Simulation summary

tetragonal CrNi15Ge4 (space group P4/mmm) by r2SCAN -> distance to the convex hull 11 meV/atom, cohesive energy (E_coh) 4.62 eV/atom, Fermi-level density of states 0.58 per eV per atom, bare Sommerfeld coefficient 27.2 mJ/(mol K²), D_calc 9.23 g cm⁻³
orthorhombic LaY3Pt2 (space group Pmc21) by r2SCAN -> distance to the convex hull 11 meV/atom, cohesive energy (E_coh) 5.58 eV/atom, Fermi-level density of states 0.86 per eV per atom, bare Sommerfeld coefficient 12.18 mJ/(mol K²), D_calc 8.45 g cm⁻³, formation energy per atom including spin-orbit coupling -0.960 eV/atom
hexagonal GdPdAl (10-10) (space group P-62m), slab thickness = 18.5 Å by PBEsol+DMFT -> electronic heat capacity coefficient 5.136 mJ/(mol K²)
Sc2Pt2Zn15 (space group R-3m) by r2SCAN -> distance to the convex hull 43 meV/atom, cohesive energy (E_coh) 2.51 eV/atom, Fermi-level density of states 0.42 per eV per atom, bare Sommerfeld coefficient 18.8 mJ/(mol K²), D_calc 8.51 g cm⁻³, formation energy per atom including spin-orbit coupling -0.322 eV/atom